{"compound": "Ca2FeMoBi4", "space_group": "P-4m2", "method": "PBE", "unit cell volume [Å³]": 212.7, "number of atoms in the cell": 8, "volume per atom [Å³]": 26.58}
{"compound": "cubic Sr2Cu", "space_group": "Fm-3m", "method": "r²SCAN", "unit cell volume (12 atoms) [Å³]": 440.8}
{"compound": "trigonal ZnCd2S3", "space_group": "P-3m1", "method": "MACE-MPA-0+D3(BJ) (machine-learned potential)", "unit cell volume [Å³]": 111.9, "number of formula units Z": 1}
{"compound": "Nb3N5", "space_group": "Cmcm", "method": "PBEsol", "unit cell volume [Å³]": 405.2, "number of formula units Z": 4, "volume per atom [Å³]": 12.66}